First-principles data

LiGaSi<sub>2</sub>O<sub>6</sub> clinopyroxene in C2/c; r2SCAN; position of the strongest infrared absorption band 858 cm⁻¹; maximum IR mode intensity 1301 km/mol; infrared intensity sum 7514 km/mol; maximum polar-mode LO frequency ω<sub>LO</sub> 1194 cm⁻¹
monoclinic Tl<sub>2</sub>HfSe<sub>3</sub> in P2<sub>1</sub>/m; r2SCAN+rVV10 and r2SCAN; position of the strongest infrared absorption band 103 cm⁻¹; maximum IR mode intensity 542 km/mol; infrared intensity sum 1678 km/mol; maximum polar-mode LO frequency ω<sub>LO</sub> 217 cm⁻¹
monoclinic RbAgHfTe<sub>3</sub> in P2<sub>1</sub>/m; r2SCAN+rVV10 and r2SCAN; position of the strongest infrared absorption band 96 cm⁻¹; maximum IR mode intensity 428 km/mol; infrared intensity sum 926 km/mol; maximum polar-mode LO frequency ω<sub>LO</sub> 184 cm⁻¹
orthorhombic SiO<sub>2</sub> (silica) in C222<sub>1</sub>; r2SCAN; position of the strongest infrared absorption band 1083 cm⁻¹; maximum IR mode intensity 613 km/mol; infrared intensity sum 2495 km/mol; maximum polar-mode LO frequency ω<sub>LO</sub> 1283 cm⁻¹
cubic La<sub>2</sub>Pt<sub>2</sub>O<sub>7</sub> in Fd-3m; r2SCAN; position of the strongest infrared absorption band 545 cm⁻¹; maximum IR mode intensity 3902 km/mol; infrared intensity sum 6918 km/mol; maximum polar-mode LO frequency ω<sub>LO</sub> 614 cm⁻¹
Sr2FeNbO6 in P21/c; r2SCAN+U and HSE06; position of the strongest infrared absorption band 213 cm⁻¹; maximum IR mode intensity 2675 km/mol; infrared intensity sum 14616 km/mol; maximum polar-mode LO frequency ω<sub>LO</sub> 761 cm⁻¹
monoclinic BaMo<sub>2</sub>O<sub>3</sub>(PO<sub>4</sub>)(P<sub>2</sub>O<sub>7</sub>) in Cc; r2SCAN+U and HSE06; position of the strongest infrared absorption band 1019 cm⁻¹; maximum IR mode intensity 3519 km/mol; infrared intensity sum 23801 km/mol; maximum polar-mode LO frequency ω<sub>LO</sub> 1227 cm⁻¹
rhombohedral AgCSO<sub>3</sub>F<sub>3</sub> (silver triflate) in R-3; r2SCAN+rVV10 and r2SCAN; position of the strongest infrared absorption band 1189 cm⁻¹; maximum IR mode intensity 2272 km/mol; infrared intensity sum 3431 km/mol; maximum polar-mode LO frequency ω<sub>LO</sub> 1267 cm⁻¹
orthorhombic Nb<sub>2</sub>Ni<sub>3</sub>S<sub>8</sub> in Pbam; r2SCAN; position of the strongest infrared absorption band 337 cm⁻¹; maximum IR mode intensity 535 km/mol; infrared intensity sum 1557 km/mol; maximum polar-mode LO frequency ω<sub>LO</sub> 425 cm⁻¹
BaO3 in Aea2; r2SCAN; position of the strongest infrared absorption band 725 cm⁻¹; maximum IR mode intensity 168 km/mol; infrared intensity sum 840 km/mol; maximum polar-mode LO frequency ω<sub>LO</sub> 916 cm⁻¹
orthorhombic CdBeSe<sub>2</sub> in Pmn2<sub>1</sub>; r2SCAN; position of the strongest infrared absorption band 473 cm⁻¹; maximum IR mode intensity 428 km/mol; infrared intensity sum 1493 km/mol; maximum polar-mode LO frequency ω<sub>LO</sub> 519 cm⁻¹
rhombohedral Y<sub>2</sub>SeF<sub>4</sub> in R-3m; r2SCAN; position of the strongest infrared absorption band 189 cm⁻¹; maximum IR mode intensity 1167 km/mol; infrared intensity sum 2731 km/mol; maximum polar-mode LO frequency ω<sub>LO</sub> 469 cm⁻¹